Calculated properties

Calculations on P63/mmc LiO(10-10) on I4/mmm Ba3In2O6(001) with r2SCAN+rVV10 yield an interfacial work of separation of 0.764 J m⁻², a shortest distance across the interface of 1.78 angstrom and a potential step due to the interface dipole of -1.01 eV.